{"formula": "Ba2Ag6InAl", "sg": "C2/m", "xc": "DFT (r2SCAN)", "In quadrupolar coupling constant CQ (absolute value) [MHz]": 156, "highest pure quadrupole resonance frequency of indium [MHz]": 26.0, "aluminum electric field gradient (Vzz) [×10²¹ V/m²]": 2.03, "asymmetry parameter η of the Al EFG tensor": 0.28, "Al quadrupolar coupling constant CQ (absolute value) [MHz]": 7.19, "highest pure quadrupole resonance frequency of aluminum [MHz]": 2.13}
{"formula": "C30H18CuN2O8Re2S10", "sg": "P-1, No. 2", "xc": "r²SCAN+rVV10", "Cu quadrupolar coupling constant CQ (absolute value) [MHz]": 64.9, "highest pure quadrupole resonance frequency of copper [MHz]": 32.8, "rhenium electric field gradient (Vzz) [×10²¹ V/m²]": 11.1, "asymmetry parameter η of the Re EFG tensor": 0.38, "Re quadrupolar coupling constant CQ (absolute value) [MHz]": 520, "highest pure quadrupole resonance frequency of rhenium [MHz]": 152}
{"formula": "Y3InN2", "sg": "P63/mmc, No. 194", "xc": "DFT (r2SCAN)", "N quadrupolar coupling constant CQ (absolute value) [MHz]": 0.155, "highest pure quadrupole resonance frequency of nitrogen [MHz]": 0.117}
{"formula": "TiNi2ZnAl4", "sg": "I4/mmm, No. 139", "xc": "DFT (r2SCAN)", "Ni quadrupolar coupling constant CQ (absolute value) [MHz]": 6.35, "highest pure quadrupole resonance frequency of nickel [MHz]": 3.17, "zinc electric field gradient (Vzz) [×10²¹ V/m²]": 4.77, "asymmetry parameter η of the Zn EFG tensor": 0.00, "Zn quadrupolar coupling constant CQ (absolute value) [MHz]": 14.1, "highest pure quadrupole resonance frequency of zinc [MHz]": 4.22}
{"formula": "V2MnPd6", "sg": "C2/m", "xc": "DFT (r2SCAN)", "Mn quadrupolar coupling constant CQ (absolute value) [MHz]": 18.1, "highest pure quadrupole resonance frequency of manganese [MHz]": 5.41}
{"formula": "Li4(BH4)(NH2)3", "sg": "I213, No. 199", "xc": "DFT (r2SCAN)", "N quadrupolar coupling constant CQ (absolute value) [MHz]": 3.68, "highest pure quadrupole resonance frequency of nitrogen [MHz]": 3.51}
{"formula": "Rb3(B12H12)I", "sg": "R-3m, No. 166", "xc": "DFT (r2SCAN)", "I quadrupolar coupling constant CQ (absolute value) [MHz]": 47.3, "highest pure quadrupole resonance frequency of iodine [MHz]": 14.2}
{"formula": "ordered LaMg0.5Zn1.5Ge2", "sg": "P-4m2, No. 115", "xc": "DFT (r2SCAN)", "Mg quadrupolar coupling constant CQ (absolute value) [MHz]": 3.44, "highest pure quadrupole resonance frequency of magnesium [MHz]": 1.03}
{"formula": "Ba2Pd6ZnP", "sg": "R-3m, No. 166", "xc": "DFT (r2SCAN)", "Zn quadrupolar coupling constant CQ (absolute value) [MHz]": 37.4, "highest pure quadrupole resonance frequency of zinc [MHz]": 11.2, "phosphorus electric field gradient (Vzz) [×10²¹ V/m²]": 3.52, "asymmetry parameter η of the P EFG tensor": 0.00}
{"formula": "Co3NiSb12", "sg": "R-3", "xc": "DFT (r2SCAN)", "Ni quadrupolar coupling constant CQ (absolute value) [MHz]": 6.49, "highest pure quadrupole resonance frequency of nickel [MHz]": 3.24}
{"formula": "Ca2Ru2Rh3B4", "sg": "Fmmm, No. 69", "xc": "DFT (r2SCAN)", "Ru quadrupolar coupling constant CQ (absolute value) [MHz]": 147, "highest pure quadrupole resonance frequency of ruthenium [MHz]": 42.4, "boron electric field gradient (Vzz) [×10²¹ V/m²]": 1.07, "asymmetry parameter η of the B EFG tensor": 0.11, "B quadrupolar coupling constant CQ (absolute value) [MHz]": 1.05, "highest pure quadrupole resonance frequency of boron [MHz]": 0.525}
{"formula": "ScRuIrGa", "sg": "Pmmm, No. 47", "xc": "DFT (r2SCAN)", "Ru quadrupolar coupling constant CQ (absolute value) [MHz]": 46.1, "highest pure quadrupole resonance frequency of ruthenium [MHz]": 12.5, "gallium electric field gradient (Vzz) [×10²¹ V/m²]": 3.57, "asymmetry parameter η of the Ga EFG tensor": 0.70, "Ga quadrupolar coupling constant CQ (absolute value) [MHz]": 14.8, "highest pure quadrupole resonance frequency of gallium [MHz]": 7.96}
{"formula": "Mn2HfTaO8", "sg": "Cmmm, No. 65", "xc": "r²SCAN+U", "Hf quadrupolar coupling constant CQ (absolute value) [MHz]": 1109, "highest pure quadrupole resonance frequency of hafnium [MHz]": 221, "tantalum electric field gradient (Vzz) [×10²¹ V/m²]": -15.8, "asymmetry parameter η of the Ta EFG tensor": 0.94, "Ta quadrupolar coupling constant CQ (absolute value) [MHz]": 1208, "highest pure quadrupole resonance frequency of tantalum [MHz]": 234}
{"formula": "KBaAmWO6", "sg": "F-43m", "xc": "DFT (r2SCAN)", "Ba quadrupolar coupling constant CQ (absolute value) [MHz]": 5.99, "highest pure quadrupole resonance frequency of barium [MHz]": 3.00, "tungsten electric field gradient (Vzz) [×10²¹ V/m²]": -1.76, "asymmetry parameter η of the W EFG tensor": 0.09, "oxygen electric field gradient (Vzz) [×10²¹ V/m²]": -1.55, "asymmetry parameter η of the O EFG tensor": 0.33}
{"formula": "Pd6Ge2S", "sg": "P-62m, No. 189", "xc": "DFT (r2SCAN)", "S quadrupolar coupling constant CQ (absolute value) [MHz]": 9.85, "highest pure quadrupole resonance frequency of sulfur [MHz]": 4.92}
{"formula": "Mg14ZnAl", "sg": "Amm2", "xc": "DFT (r2SCAN)", "Al quadrupolar coupling constant CQ (absolute value) [MHz]": 3.48, "highest pure quadrupole resonance frequency of aluminum [MHz]": 1.03}
{"formula": "ZrNiH", "sg": "Cmcm", "xc": "DFT (r2SCAN)", "Ni quadrupolar coupling constant CQ (absolute value) [MHz]": 21.8, "highest pure quadrupole resonance frequency of nickel [MHz]": 11.1, "hydrogen electric field gradient (Vzz) [×10²¹ V/m²]": 0.20, "asymmetry parameter η of the H EFG tensor": 0.82, "H quadrupolar coupling constant CQ (absolute value) [MHz]": 0.014, "highest pure quadrupole resonance frequency of hydrogen [MHz]": 0.013}
{"formula": "Ba2OI2", "sg": "Ibam, No. 72", "xc": "r²SCAN+rVV10", "O quadrupolar coupling constant CQ (absolute value) [MHz]": 0.343, "highest pure quadrupole resonance frequency of oxygen [MHz]": 0.102, "iodine electric field gradient (Vzz) [×10²¹ V/m²]": 6.24, "asymmetry parameter η of the I EFG tensor": 0.54, "I quadrupolar coupling constant CQ (absolute value) [MHz]": 104, "highest pure quadrupole resonance frequency of iodine [MHz]": 29.6}
{"formula": "Sc2Pd2Zn3", "sg": "C2/m, No. 12", "xc": "DFT (r2SCAN)", "Pd quadrupolar coupling constant CQ (absolute value) [MHz]": 161, "highest pure quadrupole resonance frequency of palladium [MHz]": 48.3}
{"formula": "BaCa2MgTe4", "sg": "Cmcm, No. 63", "xc": "r²SCAN+rVV10", "Ca quadrupolar coupling constant CQ (absolute value) [MHz]": 0.937, "highest pure quadrupole resonance frequency of calcium [MHz]": 0.200, "magnesium electric field gradient (Vzz) [×10²¹ V/m²]": 0.158, "asymmetry parameter η of the Mg EFG tensor": 0.14, "Mg quadrupolar coupling constant CQ (absolute value) [MHz]": 0.758, "highest pure quadrupole resonance frequency of magnesium [MHz]": 0.227}
{"formula": "Sr2ZnAl", "sg": "P21/m, No. 11", "xc": "DFT (r2SCAN)", "Al quadrupolar coupling constant CQ (absolute value) [MHz]": 7.07, "highest pure quadrupole resonance frequency of aluminum [MHz]": 1.95}
{"formula": "SrCuF6", "sg": "R-3m, No. 166", "xc": "DFT (r2SCAN)", "Cu quadrupolar coupling constant CQ (absolute value) [MHz]": 1.32, "highest pure quadrupole resonance frequency of copper [MHz]": 0.659, "fluorine electric field gradient (Vzz) [×10²¹ V/m²]": 22.0, "asymmetry parameter η of the F EFG tensor": 0.23}
{"formula": "RbErO2", "sg": "R-3m", "xc": "DFT (r2SCAN)", "O quadrupolar coupling constant CQ (absolute value) [MHz]": 0.063, "highest pure quadrupole resonance frequency of oxygen [MHz]": 0.019}
{"formula": "TaVSe4", "sg": "C2/m, No. 12", "xc": "r²SCAN+rVV10", "V quadrupolar coupling constant CQ (absolute value) [MHz]": 7.13, "highest pure quadrupole resonance frequency of vanadium [MHz]": 1.53}